DFT results

Q: What does r2SCAN+U give for DyCrO4 (I4_122)?
A: The unit-cell volume (24 atoms) is 314.6 Å³ and the volume per atom is 13.11 Å³.

Task: estimate the vdW-DF2 result for LaAuSb2 (P4/nmm).
Answer: unit-cell volume 237.5 Å³ and number of formula units Z 2